DFT results

Compound, Space group, System, Method, Result, experiment
ScZrAu2, Pm, -, r2SCAN, mass density 10.90 g/cc; E_coh per atom 4.86 eV/atom; density of states at the Fermi level 0.64 per eV per atom, -
CaAu3P2, P63/mmc, -, r2SCAN+rVV10, mass density 8.94 g/cc; formation energy ΔE_cp relative to the most competing phases 61 meV atom⁻¹; E_coh per atom 3.94 eV/atom; density of states at the Fermi level 0.18 per eV per atom, -
CaLa2NiO6, No. 14, -, PBE, mass density 5.98 g/cc; E_coh per atom 5.91 eV/atom, -
LiMg2Ga, Fm-3m, -, PBE, mass density 2.79 g/cc; formation energy ΔE_cp relative to the most competing phases -2 meV atom⁻¹; E_coh per atom 1.99 eV/atom; density of states at the Fermi level 0.28 per eV per atom, -
YPtAl, No. 62, -, PBE, mass density 8.67 g/cc; formation energy ΔE_cp relative to the most competing phases -70 meV atom⁻¹; E_coh per atom 5.54 eV/atom; density of states at the Fermi level 0.52 per eV per atom, -
ScSbSe3, R3m, -, r2SCAN+D4, mass density 5.23 g/cc; formation energy ΔE_cp relative to the most competing phases 43 meV atom⁻¹, -
TiPd2Pt, No. 139, -, r2SCAN, mass density 12.71 g/cc; E_coh per atom 5.39 eV/atom; density of states at the Fermi level 0.26 per eV per atom, -
Rh3Ge, Pm-3m, -, r2SCAN, mass density 11.44 g/cc; E_coh per atom 5.25 eV/atom; density of states at the Fermi level 1.182 per eV per atom, -
UPt3B2, No. 191, -, PBE, mass density 16.20 g/cc; formation energy ΔE_cp relative to the most competing phases 274 meV atom⁻¹; E_coh per atom 6.16 eV/atom; density of states at the Fermi level 1.22 per eV per atom, -
NaPtGe, No. 198, -, r2SCAN, mass density 6.91 g/cc; E_coh per atom 3.95 eV/atom; density of states at the Fermi level 0.45 per eV per atom, -
BiCdO2I, No. 9, -, r2SCAN+rVV10, mass density 7.46 g/cc; E_coh per atom 3.38 eV/atom, -
LiBaBi, No. 187, -, r2SCAN+rVV10, mass density 5.88 g/cc; formation energy ΔE_cp relative to the most competing phases 57 meV atom⁻¹; E_coh per atom 3.10 eV/atom, -
RbCrSb, P4/nmm, -, r2SCAN+rVV10, mass density 4.54 g/cc; E_coh per atom 2.75 eV/atom; density of states at the Fermi level 0.455 per eV per atom, -
HfNiBi, P63mc, -, r2SCAN, mass density 12.68 g/cc; E_coh per atom 4.61 eV/atom; density of states at the Fermi level 0.30 per eV per atom, -
tetragonal HgO, -, -, r2SCAN+rVV10, mass density 12.73 g/cc; formation energy ΔE_cp relative to the most competing phases 133 meV atom⁻¹; E_coh per atom 2.11 eV/atom; density of states at the Fermi level 0.23 per eV per atom, "HgO (Pnma): cohesive energy 401.32 kJ/mol (enthalpy of atomisation at 298.15 K); HgO (montroydite, Pnma): density 11.1 g/cm³"
WRu3Ga2, P-3m1, -, r2SCAN, mass density 12.41 g/cc; formation energy ΔE_cp relative to the most competing phases -8 meV atom⁻¹; E_coh per atom 5.73 eV/atom; density of states at the Fermi level 0.026 per eV per atom, -
RbNbO3, No. 160, -, r2SCAN+rVV10, mass density 5.57 g/cc; E_coh per atom 5.99 eV/atom, -
MnWCl5, No. 174, -, r2SCAN+U, mass density 3.18 g/cc, -
Li6Al3As, P-3m1, -, PBE, mass density 2.02 g/cc; formation energy ΔE_cp relative to the most competing phases 29 meV atom⁻¹; E_coh per atom 2.66 eV/atom; density of states at the Fermi level 0.18 per eV per atom, -
ZrNbSb, I4/mmm, -, r2SCAN, mass density 7.99 g/cc; formation energy ΔE_cp relative to the most competing phases -10 meV atom⁻¹; E_coh per atom 5.52 eV/atom; density of states at the Fermi level 0.58 per eV per atom, -
CeNbO4, No. 15, -, r2SCAN, mass density 6.03 g/cc; formation energy ΔE_cp relative to the most competing phases -74 meV atom⁻¹; E_coh per atom 7.01 eV/atom, -
Cs2S, No. 136, -, r2SCAN+rVV10, mass density 3.10 g/cc; formation energy ΔE_cp relative to the most competing phases 162 meV atom⁻¹; E_coh per atom 2.66 eV/atom, "Cs2S (Pnma): density 4.19 g/cm³ (direct density measurement), cohesive energy 2.74 eV per atom (heats of formation)"
RbCaICl2, No. 63, -, r2SCAN+rVV10, mass density 3.28 g/cc; E_coh per atom 3.75 eV/atom, -
LiTi3As2Te2, No. 166, -, r2SCAN+rVV10, mass density 5.82 g/cc; E_coh per atom 4.42 eV/atom; density of states at the Fermi level 0.38 per eV per atom, -
GdRhSi, No. 62, -, r2SCAN, mass density 8.77 g/cc; E_coh per atom 5.74 eV/atom; density of states at the Fermi level 0.45 per eV per atom, -
C15 ZrMo2, -, biaxially strained by +1.2% in the (001) plane, PBEsol, mass density 8.724 g/cc; average distance from each atom to its closest neighbor 2.804 Å; shortest Mo–X distance (X in the first shell) 2.660 Å; maximum first-shell bond length around molybdenum 2.694 Å; strain component in the direction normal to (001) -1.416 %, "unstrained ZrMo2 (C15 Laves, Fd-3m): density 8605 kg/m³, or 8.605 g/cm³ (polycrystal, X-ray density)"
Cs2LiLaBi2, No. 72, non-spin-polarized, r2SCAN, mass density 5.13 g/cc; E_coh per atom 2.68 eV/atom, -
Np3Ir3Ga8, Imm2, -, r2SCAN, mass density 12.17 g/cc; formation energy ΔE_cp relative to the most competing phases 12 meV atom⁻¹; E_coh per atom 4.71 eV/atom; density of states at the Fermi level 0.44 per eV per atom, -
RbMn3O6, Cmcm, -, r2SCAN, mass density 3.93 g/cc; formation energy ΔE_cp relative to the most competing phases -11 meV atom⁻¹; E_coh per atom 4.83 eV/atom, -
Li2Sc3O5, No. 12, -, r2SCAN, mass density 3.75 g/cc; formation energy ΔE_cp relative to the most competing phases 27 meV atom⁻¹; E_coh per atom 6.16 eV/atom; density of states at the Fermi level 0.21 per eV per atom, -
YAl2C2, No. 164, -, r2SCAN, mass density 4.34 g/cc; formation energy ΔE_cp relative to the most competing phases 41 meV atom⁻¹; density of states at the Fermi level 0.19 per eV per atom, -
(H3O)UO2(PO4), No. 14, -, r2SCAN+rVV10, mass density 4.18 g/cc; formation energy ΔE_cp relative to the most competing phases -21 meV atom⁻¹; E_coh per atom 5.24 eV/atom, -